Formula, Symmetry, Functional, Remark, Cell volume V (hexagonal axes) [Å³], Number of atoms in the cell
SrNiMn2, R3m, HSE06, not the ground state, 289.4, 12